Simulation summary

When IrAu2Zn5 (I4/mmm) is calculated with r2SCAN meta-GGA, the volume of the conventional unit cell (Z = 2) is 234.4 Å³.

When Zr3HfO8 (I-42m) is calculated with DFT (PBE), the cell volume is 275.2 Å³ and the number of atoms in the cell is 24.

We ran rVV10 on TiReSSe3 (P3m1) and found that its volume of the conventional unit cell is 127.1 Å³ and its number of formula units Z is 1.

We ran DFT (PBEsol) on TiPdSi (P63mc) and found that its conventional cell volume is 89.02 Å³, its number of atoms in the cell is 6 and its volume per atom is 14.84 Å³.

We ran DFT (PBEsol) on rocksalt PbSe and found that its unit-cell volume is 227.3 Å³ and its number of formula units Z is 4.

When Mg3O2(SeO3) (P-1) is calculated with r2SCAN+rVV10, the cell volume V (Z = 2) is 188.1 Å³.

When Mg2Cd4Se5Te (P3m1) is calculated with PET-OMat-S (machine-learned potential), the unit cell volume (12 atoms) is 359.5 Å³.

When CdZn3SeTe3 (Pmm2) is calculated with DFT (PBEsol), the unit cell volume is 223.3 Å³ and the number of formula units Z is 1.

When TaAg (Cmmm) is calculated with DFT (PBE), the unit-cell volume is 71.31 Å³, the number of atoms in the cell is 4 and the volume per atom is 17.83 Å³.

When Cu2NiAl (P4/mmm) is calculated with r2SCAN meta-GGA, the cell volume is 46.48 Å³ and the number of formula units Z is 1.

We ran MACE-MPA-0 (machine-learned potential) on Sc3InO6 (R-3) and found that its unit cell volume (hexagonal axes, Z = 6) is 756.6 Å³ and its volume per atom is 12.61 Å³.

We ran PET-MAD-S 1.6 (machine-learned potential) on BeAg2PbS4 (I-42m) and found that its unit cell volume (Z = 2) is 351.5 Å³ and its volume per atom is 21.97 Å³.

When Mn3Ge (Pm-3m) is calculated with SCAN (remark: doubtful), the volume of the unit cell is 49.10 Å³ and the number of atoms in the cell is 4.

When Ba4GeP (P4/mmm) is calculated with PET-MAD-S 1.6 (machine-learned potential), the volume of the conventional unit cell is 239.7 Å³ and the number of atoms in the cell is 6.

We ran r2SCAN meta-GGA on MgTiNi (P4/nmm) and found that its unit cell volume is 94.02 Å³ and its number of formula units Z is 2.

We ran r2SCAN+U on NaMo2O6 (P4/n) and found that its conventional cell volume is 222.5 Å³ and its number of formula units Z is 2.

We ran DFT (PBEsol) on TaTe4 (P4/mcc) and found that its volume of the conventional unit cell (Z = 2) is 285.1 Å³ and its volume per atom is 28.51 Å³.

When VZn2CdGa3 (C2/m) is calculated with r2SCAN+SOC, the unit-cell volume is 232.5 Å³ and the number of formula units Z is 2.

When CdP2 (R3m) is calculated with DFT-LDA, the unit cell volume (hexagonal axes, 9 atoms) is 180.1 Å³ and the volume per atom is 20.02 Å³.

We ran r2SCAN meta-GGA on ZrS (P4/nmm) and found that its cell volume is 71.97 Å³, its number of atoms in the cell is 4 and its volume per atom is 17.99 Å³.

When Cs2ScAlC4O12 (P-1) is calculated with rMS-RPBEl, the cell volume V (Z = 1) is 300.2 Å³ and the volume per atom is 15.01 Å³.

We ran r2SCAN meta-GGA on GeSi3 (P-4m2) and found that its unit cell volume is 82.89 Å³ and its number of formula units Z is 1.

When Ag2Cd2Ga2TeSe5 (P1) is calculated with r2SCAN meta-GGA, the volume of the unit cell is 326.6 Å³ and the number of formula units Z is 1.

When Hf3Te (I-4) is calculated with r2SCAN meta-GGA, the unit cell volume is 701.8 Å³ and the number of formula units Z is 8.